Crystal, Symmetry, System, Functional, Result
niningerite (magnesium sulfide), -, +1% equibiaxial strain in (001), DFT (PBEsol), orientationally averaged effective hole mass (harmonic average) 0.483 m₀; elastic strain energy 1.785 meV atom⁻¹; average of the two in-plane principal stresses (tension taken as positive) 1.620 GPa
cubic LiIr2Sb, #225, element: Sb, "PBEsol, harmonic", "lowest Γ-point optical phonon frequency (PBEsol, negative if imaginary) 134 1/cm; ω_max(Γ) (PBEsol, no NAC) 415 1/cm; lowest cell-doubling zone-boundary phonon frequency from PBEsol (imaginary frequencies given as negative) 74 1/cm; maximum phonon frequency (PBEsol) 428 1/cm"